crystal & space group & case & theory & remark & result & expt. \\
\hline
Nb3W5 & Im-3m, cubic & - & PBEsol+DMFT & - & Sommerfeld coefficient γ 8.936 mJ/(mol K²) & - \\
amorphous Si35B30C35 (at.%, mass density 2.308 g cm⁻³) & - & - & r2SCAN+rVV10 & a learned potential made the glass & vibrational entropy S_vib at 300 K 1.30 k_B per atom; phonon zero-point energy 103 meV/atom & - \\
Y5IrZn4 & P4/mmm, tetragonal & - & r²SCAN & - & formation energy relative to the convex hull 27 meV/atom; cohesive energy 3.86 eV per atom; electronic density of states at the Fermi level N(E_F) 0.73 per eV per atom; unrenormalized Sommerfeld coefficient γ_0 17.3 mJ/(mol K²); crystallographic density D_x 6.77 g cm⁻³; ΔE_f with SOC -0.490 eV per atom & - \\
MgV2O6 & C2/m & - & r²SCAN & - & vibrational contribution to the entropy at 50 K 9.0 J/(mol K); vibrational contribution to the entropy at 100 K 37.8 J/(mol K); vibrational contribution to the entropy at 200 K 104.4 J/(mol K); vibrational contribution to the entropy at 298 K 162.0 J/(mol K); vibrational contribution to the entropy at 600 K 290.7 J/(mol K); vibrational contribution to the entropy at 1000 K 397.8 J/(mol K) & standard entropy 160.8 J/(mol K) (298 K) \\
Mg14AlSi & P-6m2, hexagonal & - & r²SCAN & - & formation energy relative to the convex hull 76 meV/atom; cohesive energy 1.98 eV per atom; electronic density of states at the Fermi level N(E_F) 0.40 per eV per atom; unrenormalized Sommerfeld coefficient γ_0 15.2 mJ/(mol K²); crystallographic density D_x 1.93 g cm⁻³ & - \\
TlCuUSe4 & P2_1/m, monoclinic & - & r2SCAN+rVV10 & - & formation energy relative to the convex hull 30 meV/atom; cohesive energy 4.16 eV per atom; electronic density of states at the Fermi level N(E_F) 0.19 per eV per atom; unrenormalized Sommerfeld coefficient γ_0 3.15 mJ/(mol K²); crystallographic density D_x 7.90 g cm⁻³; ΔE_f with SOC -0.822 eV per atom & - \\
FeCo2Pt6 & Fmmm, orthorhombic & - & r²SCAN & - & formation energy relative to the convex hull 0.0 meV/atom; cohesive energy 5.58 eV per atom; electronic density of states at the Fermi level N(E_F) 0.45 per eV per atom; unrenormalized Sommerfeld coefficient γ_0 9.54 mJ/(mol K²); crystallographic density D_x 17.5 g cm⁻³; ΔE_f with SOC -0.206 eV per atom & - \\
Ni3Sb with 4 of 18 Ni atoms replaced by Ag and 1 of 6 Sb atoms by Zn & - & - & r²SCAN & it fails the test of stability & volumetric change from elements to compound -15.4 %; heat of formation (ΔH_form) 0.00598 eV/atom; energy relative to the lowest-energy decomposition products 0.13 eV/atom & - \\
ordered Zr0.5Ti0.5N & Pmma, orthorhombic & - & PBEsol+DMFT & - & Sommerfeld coefficient γ 1.712 mJ/(mol K²) & - \\
Cu2Au6Ge & C2/m, monoclinic & - & r²SCAN & - & formation energy relative to the convex hull 66 meV/atom; cohesive energy 3.54 eV per atom; electronic density of states at the Fermi level N(E_F) 0.29 per eV per atom; unrenormalized Sommerfeld coefficient γ_0 6.12 mJ/(mol K²); crystallographic density D_x 15.71 g cm⁻³; ΔE_f with SOC 0.031 eV per atom & - \\
RhAu2Zn3 & P4/mmm, tetragonal & - & r²SCAN & - & formation energy relative to the convex hull 27 meV/atom; cohesive energy 3.10 eV per atom; electronic density of states at the Fermi level N(E_F) 0.24 per eV per atom; unrenormalized Sommerfeld coefficient γ_0 3.42 mJ/(mol K²); crystallographic density D_x 12.93 g cm⁻³; ΔE_f with SOC -0.325 eV per atom & - \\
V2NiAl2B2 & Cmmm, orthorhombic & -2% biaxial strain in the (001) plane & PBEsol+DMFT & - & Sommerfeld coefficient γ 11.522 mJ/(mol K²) & - \\
La6Ag2N & P2_1/c, monoclinic & - & r²SCAN & - & formation energy relative to the convex hull 29 meV/atom; cohesive energy 4.24 eV per atom; electronic density of states at the Fermi level N(E_F) 0.89 per eV per atom; unrenormalized Sommerfeld coefficient γ_0 18.90 mJ/(mol K²); crystallographic density D_x 6.50 g cm⁻³ & - \\
Lu3AlO6 & Cmc2_1, orthorhombic & - & r²SCAN & - & vibrational contribution to the entropy at 50 K 15 J/(mol K); vibrational contribution to the entropy at 100 K 52 J/(mol K); vibrational contribution to the entropy at 200 K 131 J/(mol K); vibrational contribution to the entropy at 298 K 199 J/(mol K); vibrational contribution to the entropy at 600 K 348 J/(mol K); vibrational contribution to the entropy at 1000 K 470 J/(mol K) & - \\
Zr6Co5Cu & Immm, orthorhombic & - & r²SCAN & - & formation energy relative to the convex hull 18 meV/atom; cohesive energy 5.41 eV per atom; electronic density of states at the Fermi level N(E_F) 0.55 per eV per atom; unrenormalized Sommerfeld coefficient γ_0 15.6 mJ/(mol K²); crystallographic density D_x 7.51 g cm⁻³ & - \\
Sc(NH3)Br3 & P-1, triclinic & - & r2SCAN+rVV10 & - & vibrational contribution to the entropy at 50 K 37.6 J/(mol K); vibrational contribution to the entropy at 100 K 89.6 J/(mol K); vibrational contribution to the entropy at 200 K 164.8 J/(mol K); vibrational contribution to the entropy at 298 K 216.8 J/(mol K); vibrational contribution to the entropy at 600 K 318.4 J/(mol K); vibrational contribution to the entropy at 1000 K 400.8 J/(mol K) & - \\
La2Ir2Si2B & C2/m & - & r²SCAN & - & formation energy relative to the convex hull 18 meV/atom; cohesive energy 6.38 eV per atom; electronic density of states at the Fermi level N(E_F) 0.35 per eV per atom; unrenormalized Sommerfeld coefficient γ_0 5.81 mJ/(mol K²); crystallographic density D_x 8.84 g cm⁻³; ΔE_f with SOC -1.001 eV per atom & - \\
Zr4Ti2O3 & C2/m & - & PBEsol+DMFT & - & Sommerfeld coefficient γ 7.569 mJ/(mol K²) & - \\
Fe6Al2PN & C2/m, monoclinic & - & PBEsol+DMFT & - & Sommerfeld coefficient γ 188.6 mJ/(mol K²) & - \\
TbBi & Fm-3m & - & r2SCAN+rVV10 & 4f levels left out & formation energy relative to the convex hull 0.0 meV/atom; electronic density of states at the Fermi level N(E_F) 0.12 per eV per atom; unrenormalized Sommerfeld coefficient γ_0 0.56 mJ/(mol K²); crystallographic density D_x 9.81 g cm⁻³; ΔE_f with SOC -1.130 eV per atom & - \\
MgCoRhAl & F-43m, cubic & - & r²SCAN & - & formation energy relative to the convex hull 106 meV/atom; cohesive energy 4.37 eV per atom; electronic density of states at the Fermi level N(E_F) 0.27 per eV per atom; unrenormalized Sommerfeld coefficient γ_0 2.52 mJ/(mol K²); crystallographic density D_x 6.62 g cm⁻³ & - \\
ordered Zr0.25Ti0.75As & P3m1, trigonal & - & r²SCAN & - & formation energy relative to the convex hull 9 meV/atom; cohesive energy 5.02 eV per atom; electronic density of states at the Fermi level N(E_F) 0.44 per eV per atom; unrenormalized Sommerfeld coefficient γ_0 2.08 mJ/(mol K²); crystallographic density D_x 6.14 g cm⁻³ & - \\
γ-MoC & P-6m2 & -2% uniaxial strain along [1-100] & PBEsol+DMFT & - & Sommerfeld coefficient γ 1.010 mJ/(mol K²) & unstrained MoC (phase not stated): Sommerfeld coefficient 4.4 mJ/(mol K²) (nearly stoichiometric, composition closest to 1:1) \\
Ti3Nb & Amm2 & - & r²SCAN & - & formation energy relative to the convex hull 67 meV/atom; cohesive energy 5.05 eV per atom; electronic density of states at the Fermi level N(E_F) 1.15 per eV per atom; unrenormalized Sommerfeld coefficient γ_0 10.84 mJ/(mol K²); crystallographic density D_x 5.60 g cm⁻³ & Ti0.75Nb0.25 (alloy): Sommerfeld coefficient 8.45 mJ/(mol K²) (low-temperature specific heat) \\